tetragonal EuCo4As3 (space group P4/mmm) by MACE-MPA-0 (machine-learned potential) -> unit-cell volume (8 atoms) 128.3 Å³, volume per atom 16.04 Å³
tetragonal Mo3Ag (space group P4/mmm) by PBEsol -> unit-cell volume 62.75 Å³, number of formula units Z 1
monoclinic Yb2UTaO6 (space group C2/m) by r2SCAN+U -> unit-cell volume 276.0 Å³, number of formula units Z 2, volume per atom 13.80 Å³
trigonal Sn2Cd4Se3Te3 (space group P3m1) by PBEsol -> unit-cell volume 406.7 Å³, number of atoms in the cell 12
rhombohedral PbBi2Po2S2 (space group R-3m) by r2SCAN+rVV10 -> unit-cell volume (hexagonal axes, 21 atoms) 652.1 Å³, volume per atom 31.05 Å³
orthorhombic Ge2Te (space group Cmcm) by r²SCAN -> unit-cell volume (Z = 4) 344.3 Å³
tetragonal gadolinium vanadate (GdVO4) (space group P4/nbm) by PBEsol -> unit-cell volume 142.2 Å³, number of atoms in the cell 12
InGaSe2 (space group P3m1) by rev-vdW-DF2 -> unit-cell volume 436.3 Å³, number of atoms in the cell 16
YScGe2 (space group Amm2) by r²SCAN -> unit-cell volume (Z = 2) 167.8 Å³, volume per atom 20.98 Å³
trigonal MgBi2O6 (space group P-31m) by r²SCAN -> unit-cell volume 115.9 Å³, number of atoms in the cell 9
rhombohedral CdAl (space group R-3m) by PBE -> unit-cell volume (hexagonal axes) 120.7 Å³, number of atoms in the cell 6, volume per atom 20.12 Å³
AlB2-type chromium diboride (space group P6/mmm) by PET-OMat-S (machine-learned potential) -> unit-cell volume (Z = 1) 22.67 Å³